[DFT (r2SCAN)] Ca₇SiN₆ (space group Pbcn, no. 60): mean Bader basin volume V_Bader of Ca = 13.1 Å^3, mean Bader basin volume V_Bader of Si = 3.5 Å^3, mean Bader basin volume V_Bader of N = 19.5 Å^3
[DFT (r2SCAN)] TaNi₈Rh₆ (space group P1̄, no. 2): mean Bader basin volume V_Bader of Ta = 11.9 Å^3, mean Bader basin volume V_Bader of Ni = 10.8 Å^3, mean Bader basin volume V_Bader of Rh = 14.7 Å^3